First-principles data

Task: estimate the HSE06 + SOC result for electrons in MgAl2O4 [Cmcm].
Answer: thermoelectric power at 900 K and a carrier density of 1e+18 cm⁻³ -510 μV K⁻¹, thermoelectric power at 900 K and a carrier density of 1e+19 cm⁻³ -314 μV K⁻¹ and thermoelectric power at 900 K and a carrier density of 1e+20 cm⁻³ -137 μV K⁻¹

Q: What does r²SCAN + SOC give for hole-type charge carriers in CaMgNiH₄ [#198]?
A: The thermoelectric power at 900 K and a carrier density of 1e+18 cm⁻³ is 839 μV K⁻¹, the thermoelectric power at 900 K and a carrier density of 1e+19 cm⁻³ is 640 μV K⁻¹, the thermoelectric power at 900 K and a carrier density of 1e+20 cm⁻³ is 442 μV K⁻¹ and the thermoelectric power at 900 K and a carrier density of 1e+21 cm⁻³ is 244 μV K⁻¹.

Q: What does HSE06 + SOC give for CB electrons in InAlTe₂ [#140]?
A: The thermoelectric power at 900 K and a carrier density of 1e+18 cm⁻³ is 18 μV K⁻¹, the thermoelectric power at 900 K and a carrier density of 1e+19 cm⁻³ is -54 μV K⁻¹ and the thermoelectric power at 900 K and a carrier density of 1e+20 cm⁻³ is -160 μV K⁻¹.

Q: What does HSE06 + SOC give for CB electrons in CsAlO₂ [#227]?
A: The thermoelectric power at 900 K and a carrier density of 1e+18 cm⁻³ is -519 μV K⁻¹, the thermoelectric power at 900 K and a carrier density of 1e+19 cm⁻³ is -325 μV K⁻¹, the thermoelectric power at 900 K and a carrier density of 1e+20 cm⁻³ is -168 μV K⁻¹ and the thermoelectric power at 900 K and a carrier density of 1e+21 cm⁻³ is -129 μV K⁻¹.

Task: estimate the r²SCAN + SOC result for CB electrons in BaAs₂P [#12] (remark: The undoped crystal's own electrons and holes change the coefficient by 10 μV/K or more up to 10¹⁸ per cm³ at 600 K and up to 10¹⁹ at 900 K, and the second set's often at heavier doping and lower temperature too. Those values hang on the gap, and on giving electrons and holes the same relaxation time. r2SCAN usually makes a gap too narrow. HSE06 gives these bands a gap of 0.91 eV).
Answer: thermoelectric power at 900 K and a carrier density of 1e+18 cm⁻³ -248 μV K⁻¹, thermoelectric power at 900 K and a carrier density of 1e+19 cm⁻³ -364 μV K⁻¹, thermoelectric power at 900 K and a carrier density of 1e+20 cm⁻³ -203 μV K⁻¹ and thermoelectric power at 900 K and a carrier density of 1e+21 cm⁻³ -93 μV K⁻¹

Task: estimate the HSE06 + SOC result for hole-type charge carriers in BaMgBiF [#129].
Answer: thermoelectric power at 900 K and a carrier density of 1e+18 cm⁻³ 516 μV K⁻¹, thermoelectric power at 900 K and a carrier density of 1e+19 cm⁻³ 384 μV K⁻¹, thermoelectric power at 900 K and a carrier density of 1e+20 cm⁻³ 200 μV K⁻¹ and thermoelectric power at 900 K and a carrier density of 1e+21 cm⁻³ 92 μV K⁻¹

Q: What does r²SCAN + SOC give for CB electrons in half-Heusler HfPdSn (remark: The undoped crystal's own electrons and holes change the coefficient by 10 μV/K or more up to 10¹⁹ per cm³ at 600 K and up to 10²⁰ at 900 K, and the second set's often at heavier doping and lower temperature too. Those values hang on the gap, and on giving electrons and holes the same relaxation time. HSE06 gives these bands a gap of 0.57 eV)?
A: The thermoelectric power at 900 K and a carrier density of 1e+18 cm⁻³ is -46 μV K⁻¹, the thermoelectric power at 900 K and a carrier density of 1e+19 cm⁻³ is -154 μV K⁻¹, the thermoelectric power at 900 K and a carrier density of 1e+20 cm⁻³ is -276 μV K⁻¹ and the thermoelectric power at 900 K and a carrier density of 1e+21 cm⁻³ is -120 μV K⁻¹.

Q: What does HSE06 + SOC give for holes in Al2O3 [C2/m]?
A: The thermoelectric power at 900 K and a carrier density of 1e+18 cm⁻³ is 790 μV K⁻¹, the thermoelectric power at 900 K and a carrier density of 1e+19 cm⁻³ is 592 μV K⁻¹, the thermoelectric power at 900 K and a carrier density of 1e+20 cm⁻³ is 392 μV K⁻¹ and the thermoelectric power at 900 K and a carrier density of 1e+21 cm⁻³ is 188 μV K⁻¹.

Task: estimate the HSE06 + SOC result for electrons in KScH2As2O8 [C2/c].
Answer: thermoelectric power at 900 K and a carrier density of 1e+18 cm⁻³ -559 μV K⁻¹, thermoelectric power at 900 K and a carrier density of 1e+19 cm⁻³ -362 μV K⁻¹ and thermoelectric power at 900 K and a carrier density of 1e+20 cm⁻³ -177 μV K⁻¹

Task: estimate the HSE06 + SOC result for CB electrons in BaSr₃O₄ [#65].
Answer: thermoelectric power at 900 K and a carrier density of 1e+18 cm⁻³ -652 μV K⁻¹, thermoelectric power at 900 K and a carrier density of 1e+19 cm⁻³ -454 μV K⁻¹, thermoelectric power at 900 K and a carrier density of 1e+20 cm⁻³ -263 μV K⁻¹ and thermoelectric power at 900 K and a carrier density of 1e+21 cm⁻³ -102 μV K⁻¹

Task: estimate the r²SCAN + SOC result for hole-type charge carriers in Sr₂ZnTeO₆ [#12].
Answer: thermoelectric power at 900 K and a carrier density of 1e+18 cm⁻³ 840 μV K⁻¹, thermoelectric power at 900 K and a carrier density of 1e+19 cm⁻³ 641 μV K⁻¹, thermoelectric power at 900 K and a carrier density of 1e+20 cm⁻³ 443 μV K⁻¹ and thermoelectric power at 900 K and a carrier density of 1e+21 cm⁻³ 247 μV K⁻¹

Q: What does r²SCAN + SOC give for hole-type charge carriers in Ca₄TiN₄ [#2]?
A: The thermoelectric power at 900 K and a carrier density of 1e+18 cm⁻³ is 789 μV K⁻¹, the thermoelectric power at 900 K and a carrier density of 1e+19 cm⁻³ is 591 μV K⁻¹, the thermoelectric power at 900 K and a carrier density of 1e+20 cm⁻³ is 393 μV K⁻¹ and the thermoelectric power at 900 K and a carrier density of 1e+21 cm⁻³ is 204 μV K⁻¹.

Q: What does r²SCAN + SOC give for hole-type charge carriers in Sr₂ScInS₅ [#36]?
A: The thermoelectric power at 900 K and a carrier density of 1e+18 cm⁻³ is 715 μV K⁻¹, the thermoelectric power at 900 K and a carrier density of 1e+19 cm⁻³ is 517 μV K⁻¹, the thermoelectric power at 900 K and a carrier density of 1e+20 cm⁻³ is 323 μV K⁻¹ and the thermoelectric power at 900 K and a carrier density of 1e+21 cm⁻³ is 155 μV K⁻¹.

Q: What does HSE06 + SOC give for CB electrons in CuP₃O₈ [#12]?
A: The thermoelectric power at 900 K and a carrier density of 1e+18 cm⁻³ is -602 μV K⁻¹, the thermoelectric power at 900 K and a carrier density of 1e+19 cm⁻³ is -405 μV K⁻¹, the thermoelectric power at 900 K and a carrier density of 1e+20 cm⁻³ is -220 μV K⁻¹ and the thermoelectric power at 900 K and a carrier density of 1e+21 cm⁻³ is -100 μV K⁻¹.

Task: estimate the r²SCAN + SOC result for holes in monoclinic Dy2O3 [C2/m].
Answer: thermoelectric power at 900 K and a carrier density of 1e+18 cm⁻³ 858 μV K⁻¹, thermoelectric power at 900 K and a carrier density of 1e+19 cm⁻³ 660 μV K⁻¹, thermoelectric power at 900 K and a carrier density of 1e+20 cm⁻³ 462 μV K⁻¹ and thermoelectric power at 900 K and a carrier density of 1e+21 cm⁻³ 265 μV K⁻¹

Task: estimate the r²SCAN + SOC result for CB electrons in ZnIn₂Te₄ [#111] (remark: The undoped crystal's own electrons and holes change the coefficient by 10 μV/K or more up to 10¹⁸ per cm³ at 900 K, and the second set's often at heavier doping and lower temperature too. Those values hang on the gap, and on giving electrons and holes the same relaxation time. r2SCAN usually makes a gap too narrow. HSE06 gives these bands a gap of 1.23 eV).
Answer: thermoelectric power at 900 K and a carrier density of 1e+18 cm⁻³ -555 μV K⁻¹, thermoelectric power at 900 K and a carrier density of 1e+19 cm⁻³ -373 μV K⁻¹, thermoelectric power at 900 K and a carrier density of 1e+20 cm⁻³ -189 μV K⁻¹ and thermoelectric power at 900 K and a carrier density of 1e+21 cm⁻³ -68 μV K⁻¹

Task: estimate the r²SCAN + SOC result for CB electrons in RhPO₄ [#74].
Answer: thermoelectric power at 900 K and a carrier density of 1e+18 cm⁻³ -753 μV K⁻¹, thermoelectric power at 900 K and a carrier density of 1e+19 cm⁻³ -557 μV K⁻¹, thermoelectric power at 900 K and a carrier density of 1e+20 cm⁻³ -358 μV K⁻¹ and thermoelectric power at 900 K and a carrier density of 1e+21 cm⁻³ -158 μV K⁻¹

Q: What does r²SCAN + SOC give for hole-type charge carriers in BaSnO₂ [#14]?
A: The thermoelectric power at 900 K and a carrier density of 1e+18 cm⁻³ is 683 μV K⁻¹, the thermoelectric power at 900 K and a carrier density of 1e+19 cm⁻³ is 485 μV K⁻¹, the thermoelectric power at 900 K and a carrier density of 1e+20 cm⁻³ is 289 μV K⁻¹ and the thermoelectric power at 900 K and a carrier density of 1e+21 cm⁻³ is 109 μV K⁻¹.

Task: estimate the HSE06 + SOC result for electrons in Ca2B2O5 [P21/c].
Answer: thermoelectric power at 900 K and a carrier density of 1e+18 cm⁻³ -555 μV K⁻¹, thermoelectric power at 900 K and a carrier density of 1e+19 cm⁻³ -358 μV K⁻¹ and thermoelectric power at 900 K and a carrier density of 1e+20 cm⁻³ -174 μV K⁻¹

Task: estimate the HSE06 + SOC result for hole-type charge carriers in ullmannite-type IrSbSe.
Answer: thermoelectric power at 900 K and a carrier density of 1e+18 cm⁻³ 696 μV K⁻¹, thermoelectric power at 900 K and a carrier density of 1e+19 cm⁻³ 498 μV K⁻¹, thermoelectric power at 900 K and a carrier density of 1e+20 cm⁻³ 304 μV K⁻¹ and thermoelectric power at 900 K and a carrier density of 1e+21 cm⁻³ 132 μV K⁻¹

Q: What does r²SCAN + SOC give for electrons in Ba4BiPO [I4mm] (remark: The undoped crystal's own electrons and holes change the coefficient by 10 μV/K or more up to 10¹⁸ per cm³ at 600 K and up to 10¹⁹ at 900 K, and the second set's often at heavier doping and lower temperature too. Those values hang on the gap, and on giving electrons and holes the same relaxation time. r2SCAN usually makes a gap too narrow. HSE06 gives these bands a gap of 0.69 eV)?
A: The thermoelectric power at 900 K and a carrier density of 1e+18 cm⁻³ is -164 μV K⁻¹, the thermoelectric power at 900 K and a carrier density of 1e+19 cm⁻³ is -304 μV K⁻¹, the thermoelectric power at 900 K and a carrier density of 1e+20 cm⁻³ is -158 μV K⁻¹ and the thermoelectric power at 900 K and a carrier density of 1e+21 cm⁻³ is -83 μV K⁻¹.

Q: What does r²SCAN + SOC give for holes in SiPN3 [P21]?
A: The thermoelectric power at 900 K and a carrier density of 1e+18 cm⁻³ is 801 μV K⁻¹, the thermoelectric power at 900 K and a carrier density of 1e+19 cm⁻³ is 603 μV K⁻¹, the thermoelectric power at 900 K and a carrier density of 1e+20 cm⁻³ is 405 μV K⁻¹ and the thermoelectric power at 900 K and a carrier density of 1e+21 cm⁻³ is 210 μV K⁻¹.

Q: What does HSE06 + SOC give for CB electrons in Hf₂Ni₂GaSb [#122]?
A: The thermoelectric power at 900 K and a carrier density of 1e+18 cm⁻³ is -158 μV K⁻¹, the thermoelectric power at 900 K and a carrier density of 1e+19 cm⁻³ is -304 μV K⁻¹, the thermoelectric power at 900 K and a carrier density of 1e+20 cm⁻³ is -268 μV K⁻¹ and the thermoelectric power at 900 K and a carrier density of 1e+21 cm⁻³ is -106 μV K⁻¹.

Task: estimate the HSE06 + SOC result for electrons in AlGeSe [R-3m].
Answer: thermoelectric power at 900 K and a carrier density of 1e+18 cm⁻³ -687 μV K⁻¹, thermoelectric power at 900 K and a carrier density of 1e+19 cm⁻³ -492 μV K⁻¹, thermoelectric power at 900 K and a carrier density of 1e+20 cm⁻³ -296 μV K⁻¹ and thermoelectric power at 900 K and a carrier density of 1e+21 cm⁻³ -124 μV K⁻¹

Q: What does r²SCAN + SOC give for CB electrons in K₂AgTaS₄ [#70]?
A: The thermoelectric power at 900 K and a carrier density of 1e+18 cm⁻³ is -770 μV K⁻¹, the thermoelectric power at 900 K and a carrier density of 1e+19 cm⁻³ is -572 μV K⁻¹, the thermoelectric power at 900 K and a carrier density of 1e+20 cm⁻³ is -374 μV K⁻¹ and the thermoelectric power at 900 K and a carrier density of 1e+21 cm⁻³ is -178 μV K⁻¹.

Task: estimate the r²SCAN + SOC result for holes in ZnGa2Te3S [P1].
Answer: thermoelectric power at 900 K and a carrier density of 1e+18 cm⁻³ 657 μV K⁻¹, thermoelectric power at 900 K and a carrier density of 1e+19 cm⁻³ 461 μV K⁻¹, thermoelectric power at 900 K and a carrier density of 1e+20 cm⁻³ 277 μV K⁻¹ and thermoelectric power at 900 K and a carrier density of 1e+21 cm⁻³ 130 μV K⁻¹

Q: What does r²SCAN + SOC give for CB electrons in Mg₄Te₃S [#25]?
A: The thermoelectric power at 900 K and a carrier density of 1e+18 cm⁻³ is -484 μV K⁻¹, the thermoelectric power at 900 K and a carrier density of 1e+19 cm⁻³ is -290 μV K⁻¹ and the thermoelectric power at 900 K and a carrier density of 1e+20 cm⁻³ is -129 μV K⁻¹.

Q: What does r²SCAN + SOC give for holes in La2SiO4(CO3) [P-1]?
A: The thermoelectric power at 900 K and a carrier density of 1e+18 cm⁻³ is 761 μV K⁻¹, the thermoelectric power at 900 K and a carrier density of 1e+19 cm⁻³ is 563 μV K⁻¹, the thermoelectric power at 900 K and a carrier density of 1e+20 cm⁻³ is 365 μV K⁻¹ and the thermoelectric power at 900 K and a carrier density of 1e+21 cm⁻³ is 170 μV K⁻¹.

Task: estimate the r²SCAN + SOC result for hole-type charge carriers in RbCu₂Br₃ [#63] (remark: The holes are so heavy that they may hop rather than move in bands, which the calculation assumes).
Answer: thermoelectric power at 900 K and a carrier density of 1e+18 cm⁻³ 876 μV K⁻¹, thermoelectric power at 900 K and a carrier density of 1e+19 cm⁻³ 677 μV K⁻¹, thermoelectric power at 900 K and a carrier density of 1e+20 cm⁻³ 479 μV K⁻¹ and thermoelectric power at 900 K and a carrier density of 1e+21 cm⁻³ 282 μV K⁻¹

Task: estimate the HSE06 + SOC result for hole-type charge carriers in Ga₄Se₃S [#186].
Answer: thermoelectric power at 900 K and a carrier density of 1e+18 cm⁻³ 592 μV K⁻¹, thermoelectric power at 900 K and a carrier density of 1e+19 cm⁻³ 394 μV K⁻¹ and thermoelectric power at 900 K and a carrier density of 1e+20 cm⁻³ 197 μV K⁻¹

Task: estimate the r²SCAN + SOC result for holes in Ba2YO3F [P4/nmm].
Answer: thermoelectric power at 900 K and a carrier density of 1e+18 cm⁻³ 789 μV K⁻¹, thermoelectric power at 900 K and a carrier density of 1e+19 cm⁻³ 591 μV K⁻¹, thermoelectric power at 900 K and a carrier density of 1e+20 cm⁻³ 394 μV K⁻¹ and thermoelectric power at 900 K and a carrier density of 1e+21 cm⁻³ 206 μV K⁻¹

Task: estimate the r²SCAN + SOC result for hole-type charge carriers in HfS₃ [#63] (remark: The undoped crystal's own electrons and holes change the coefficient by 10 μV/K or more up to 10¹⁸ per cm³ at 900 K, and the second set's often at heavier doping and lower temperature too. Those values hang on the gap, and on giving electrons and holes the same relaxation time. r2SCAN usually makes a gap too narrow. HSE06 gives these bands a gap of 1.79 eV).
Answer: thermoelectric power at 900 K and a carrier density of 1e+18 cm⁻³ 717 μV K⁻¹, thermoelectric power at 900 K and a carrier density of 1e+19 cm⁻³ 544 μV K⁻¹, thermoelectric power at 900 K and a carrier density of 1e+20 cm⁻³ 351 μV K⁻¹ and thermoelectric power at 900 K and a carrier density of 1e+21 cm⁻³ 180 μV K⁻¹